Compound & Space group & Theory & Result \\
\hline
hexagonal WS2 (0001) covered by orthorhombic Zn2PN3 (100) & - & r²SCAN+rVV10 with HSE06 band edges & valence offset (film less substrate) -0.12 eV; conduction offset (film less substrate) 2.59 eV \\
NiMnTi2O6 & R3 & r²SCAN+U shifted to the HSE06 gap & onset of direct absorption at 1 per μm 3.42 eV; theoretical onset above band gap 0.02 eV; onset of direct absorption at 10 per μm 3.56 eV; direct absorption at 589 nm 0.00 per μm; efficiency of an ideal solar cell 0.5 μm thick by direct absorption 1.6 % \\
Sc5Si2Bi2 & Cmce & r2SCAN & shear modulus 44.9 GPa; Young's modulus 112 GPa; Poisson ratio 0.25; density 5.79 g/cm³; hydrostatic bulk modulus 73.1 GPa; universal anisotropy index 0.31 \\
Na2TlPS4 & I-42m & SG4 & static dielectric constant 23.3 \\